Simulation summary

We ran HSE06 on an iron substitutional on titanium (Fe_Ti) in amorphous TiO₂ (site-averaged) (remark: this method missed its lab check; a learned potential made the glass) and found that its vertical defect level above E_v, charge state 0 to -1 is 2.57 eV, its vertical charge transition level below the CBM, charge 0 to -1 is 1.67 eV, its vertical defect level above E_v, charge state -1 to 0 is 0.07 eV and its vertical charge transition level below the CBM, charge -1 to 0 is 4.18 eV.